First-principles data

Crystal	Symmetry	Case	Method	Result
tetragonal cobalt magnesium germanide CoMgGe	#129	on the lattice of CoGaGe	PBEsol+DMFT	electronic specific heat coefficient 6.594 mJ/(mol K²)
rhombohedral intermetallic CaScAu4Ga2	#166	-	DFT (r2SCAN)	E above hull 116 meV/atom; cohesive energy 3.77 eV/atom; DOS at EF 0.38 per eV per atom; γ_band 7.12 mJ/(mol K²); mass density 10.96 g/cm³; spin-orbit-corrected formation energy per atom -0.600 eV/atom
TaV2C2	R-3m	-	r²SCAN, quasi-harmonic to first order, at constant pressure, with the electrons' part, if any	Cp(300 K) from r2SCAN 94.5 J/(mol K)
HfZr5N4	C2/m	-	r²SCAN, harmonic, at constant volume	harmonic heat capacity at 298 K by r2SCAN 206 J/(mol K)
RbSmP4O12	C2/c	-	DFT (r2SCAN)	entropy of lattice vibrations at 50 K 32 J/(mol K); entropy of lattice vibrations at 100 K 97 J/(mol K); entropy of lattice vibrations at 200 K 221 J/(mol K); entropy of lattice vibrations at 298 K 324 J/(mol K); entropy of lattice vibrations at 600 K 562 J/(mol K); entropy of lattice vibrations at 1000 K 769 J/(mol K)
monoclinic Pt2NbSe3Te3	#8	-	PBEsol+DMFT	electronic specific heat coefficient 16.308 mJ/(mol K²)
Mn2AmCmO6	Pmn21	-	r²SCAN+U	E above hull 9 meV/atom; DOS at EF 0.03 per eV per atom; γ_band 0.10 ×10⁻⁴ k_B/K per atom; mass density 9.66 g/cm³; total magnetic moment 5 μB per formula unit; spin-orbit-corrected formation energy per atom -2.808 eV/atom
tetragonal Rh3La2GeSi4	#115	-	DFT (r2SCAN)	E above hull 87 meV/atom; cohesive energy 5.57 eV/atom; DOS at EF 0.45 per eV per atom; γ_band 10.7 mJ/(mol K²); mass density 7.13 g/cm³
hexagonal intermetallic Y5CuBi3	#189	-	r²SCAN+rVV10	E above hull 38 meV/atom; cohesive energy 4.51 eV/atom; DOS at EF 0.71 per eV per atom; γ_band 15.12 mJ/(mol K²); mass density 7.92 g/cm³; spin-orbit-corrected formation energy per atom -0.763 eV/atom
Sc2CuSb	Amm2	-	DFT (r2SCAN)	E above hull 88 meV/atom; cohesive energy 4.26 eV/atom; DOS at EF 0.68 per eV per atom; γ_band 6.40 mJ/(mol K²); mass density 5.51 g/cm³; spin-orbit-corrected formation energy per atom -0.636 eV/atom
orthorhombic barium titanium ruthenium oxide Ba10TiRu4O20	#42	-	DFT (r2SCAN)	constant-volume heat capacity at 50 K 161 J/(mol K); constant-volume heat capacity at 100 K 385 J/(mol K); constant-volume heat capacity at 200 K 640 J/(mol K); constant-volume heat capacity at 298 K 749 J/(mol K); constant-volume heat capacity at 600 K 836 J/(mol K); constant-volume heat capacity at 1000 K 861 J/(mol K)
tetragonal magnesium platinum palladium antimonide MgPt4PdSb	#123	-0.75% biaxial strain in the (001) plane	PBEsol+DMFT	electronic specific heat coefficient 5.187 mJ/(mol K²)